Compound; Space group; Method; Average distance from Hg to its 4 nearest neighbors [Å]
Cd2HgSe3; Cc; hybrid DFT (HSE06); 2.675